DFT results

Crystal  Space group  Case  Functional  a-axis lattice thermal conductivity of a single 100 nm grain [W/m·K]  Grain-interior phonon thermal conductivity parallel to b at 100 nm grain size [W/m·K]  Lattice thermal conductivity κL of an individual 100 nm crystallite along the c axis [W/m·K]
TmCsS2  R-3m  600 K  r²SCAN+rVV10  1.8  1.8  1.0